Simulation summary

Compound, Symmetry, Method, ΔHf [eV atom⁻¹]
Zr3Cu4Ge4, Immm, r2SCAN, -0.53